[r2SCAN] hexagonal Sr2Mg6Ga3 in P-62m, hexagonal: unscreened free-carrier plasma energy ħω_p = 3.68 eV, smallest eigenvalue of the unscreened plasma frequency tensor = 2.76 eV, first (lowest) plasmon energy = 11.01 eV, negative of the ratio of the real to the imaginary part of the permittivity at 633 nm = 0.42, solar absorptance αs (opaque) = 35 %, daylight transmission at 10 nm thickness = 33 %